Co7Au intermetallic (Fm-3m) by PBEsol+SOC (remark: another spin order may be lower) → net magnetic moment 11.62 μB per formula unit
GaTeI (P21/c) by r²SCAN → net magnetic moment 0.00 μB per formula unit
iron arsenide (Fe3As) (Pm-3n) by GGA-PBEsol → net magnetic moment 6.66 μB per formula unit
barium strontium indium oxide (Ba2SrIn2O6) (I4/mmm) by r2SCAN+rVV10 → net magnetic moment 0.00 μB per formula unit
Co2ZrO6 (P-31m) by r²SCAN → net magnetic moment 2.00 μB per formula unit
W2TaNaSi6N12 (P63/mcm) by r²SCAN → net magnetic moment 0.00 μB per formula unit
calcium platinum boride (Ca3Pt7B2) (R-3m) by GGA-PBE → net magnetic moment 0.00 μB per formula unit
Mn6Si2B (P-62m) by r²SCAN → net magnetic moment 17.68 μB per formula unit
lithium plutonium bromide (Li2PuBr6) (P-31m) by r2SCAN+rVV10 → net magnetic moment 4.00 μB per formula unit
rubidium thulium oxide (RbTmO2) (R-3m) by OFR2 (remark: other calculations of this phase find no net moment) → net magnetic moment 2.00 μB per formula unit
sodium strontium ruthenium oxide (NaSr3RuO6) (R-3c) by r²SCAN → net magnetic moment 0.00 μB per formula unit
filled skutterudite Ru4BaSb12 by r²SCAN → net magnetic moment 0.00 μB per formula unit
sodium aluminum telluride (NaAlTe2) (P3121) by r²SCAN → net magnetic moment 0.00 μB per formula unit
scandium cobalt silicide (Sc3Co2Si3) (Cmcm) by GGA-PBE → net magnetic moment 0.00 μB per formula unit
K23In(CN2)12 (P1) by B3LYP → net magnetic moment 0.00 μB per formula unit
barium lanthanum iron oxide (Ba6La2Fe4O15) (Cc) by r²SCAN (remark: the magnetic order is undecided) → net magnetic moment 10.00 μB per formula unit